{"formula": "cesium palladium sulfide (Cs2Pd3S4)", "sg": "Fmmm, #69", "xc": "HSE06", "high-frequency dielectric constant ε∞": 5.60, "refractive index n": 2.37, "Δn": 0.486, "sub-bandgap reflectance": 0.165, "clamped-ion polarisability [Å³ per formula unit]": 33.7}
{"formula": "Y2Be2SiO7", "sg": "P-421m", "xc": "r²SCAN", "high-frequency dielectric constant ε∞": 3.39, "ionic permittivity": 7.35, "refractive index n": 1.84, "Δn": 0.037, "sub-bandgap reflectance": 0.088, "clamped-ion polarisability [Å³ per formula unit]": 13.3}
{"formula": "SrMg3(CO3)4", "sg": "R32", "xc": "r²SCAN", "high-frequency dielectric constant ε∞": 2.63, "ionic permittivity": 6.98, "refractive index n": 1.62, "Δn": 0.161, "sub-bandgap reflectance": 0.056, "clamped-ion polarisability [Å³ per formula unit]": 17.6}
{"formula": "strontium gallium tin oxide (SrGa2SnO6)", "sg": "R-3, #148", "xc": "r²SCAN", "high-frequency dielectric constant ε∞": 3.24, "ionic permittivity": 6.93, "refractive index n": 1.80, "Δn": 0.170, "sub-bandgap reflectance": 0.082, "clamped-ion polarisability [Å³ per formula unit]": 14.2}
{"formula": "Ca3Fe2Ge3O12", "sg": "Ia-3d", "xc": "HSE06", "high-frequency dielectric constant ε∞": 3.72, "refractive index n": 1.93, "Δn": 0.000, "sub-bandgap reflectance": 0.101, "clamped-ion polarisability [Å³ per formula unit]": 26.7, "measured": "refractive index = 1.962 (at 589 nm)"}
{"formula": "Ba3SnP3", "sg": "P21/c", "xc": "r2SCAN and r2SCAN+rVV10", "high-frequency dielectric constant ε∞": 9.24, "ionic permittivity": 16.1, "refractive index n": 3.04, "Δn": 0.073, "sub-bandgap reflectance": 0.255, "clamped-ion polarisability [Å³ per formula unit]": 38.5}
{"formula": "YAgS2O8", "sg": "P21/m, #11", "xc": "r²SCAN", "high-frequency dielectric constant ε∞": 2.85, "ionic permittivity": 5.06, "refractive index n": 1.69, "Δn": 0.057, "sub-bandgap reflectance": 0.066, "clamped-ion polarisability [Å³ per formula unit]": 14.6}
{"formula": "yttrium zirconate", "sg": "C2/m, #12", "xc": "r²SCAN", "high-frequency dielectric constant ε∞": 3.54, "ionic permittivity": 7.21, "refractive index n": 1.88, "Δn": 0.058, "sub-bandgap reflectance": 0.093, "clamped-ion polarisability [Å³ per formula unit]": 19.6}